Computed values

[PBE] cubic Fe3Ag [Pm-3m, cubic]: net magnetic moment per formula unit = 8.01 μB
[PBEsol] tetragonal Ce2AuO4 [I4/mmm, tetragonal] (remark: another spin order may be lower): magnetic moment = 1.71 μB per formula unit
[PBEsol+U] monoclinic Gd3RbTl2S6 [C2/m, monoclinic] (remark: another spin order may be lower): magnetic moment = 21.0 μB per formula unit
[r²SCAN] tetragonal Fe4Co5 [I4/mmm, tetragonal] (remark: doubtful: it relaxed to a cell whose proportions differ from the given one's by over 8%): total spin moment = 20.31 μB per formula unit
[r2SCAN+rVV10] ErNi2P2 [I4/mmm] (remark: 4f moments left out): magnetic moment per formula unit = 0.00 μB
[MGGAC] hexagonal FrMnBr3 [P63/mmc, hexagonal] (remark: not the ground state): magnetic moment = 5.00 μB/formula unit
[SOGGA] tetragonal MnNi2Al3 [P4/mmm, tetragonal]: net moment per formula unit = 2.04 μB
[PBE] orthorhombic YPdGa [Pnma, orthorhombic]: total magnetic moment = 0.00 μB/formula unit
[PBEsol] CoNi3 [Cmmm]: magnetic moment per formula unit = 3.64 μB
[r²SCAN] hexagonal Cr4ZnGaC2 [P-6m2, hexagonal] (remark: the magnetic order is undecided): magnetic moment = 0.5 μB/formula unit
[TASK] FeSi-type CrGe (remark: other calculations of this phase find no net moment): magnetic moment per formula unit = 2.00 μB
[r2SCAN+rVV10] tetragonal InSb2 [P4/mmm, tetragonal]: magnetic moment = 0.00 μB/formula unit
[HSE06] orthorhombic PtVO4 [Cmmm, orthorhombic]: total magnetic moment = 0.00 μB/formula unit
[r2SCAN+U] monoclinic Li8V9O12(AsO4)7 [Pm, monoclinic] (remark: the magnetic order is undecided): net moment per formula unit = 2.00 μB
[PBEsol] orthorhombic Sr2NiGa5Si [Cmcm, orthorhombic]: magnetic moment = 0.00 μB per formula unit
[HSE06] cubic TiMnIrRu [P-43m, cubic] (remark: another spin order may be lower): total spin moment = 4.32 μB per formula unit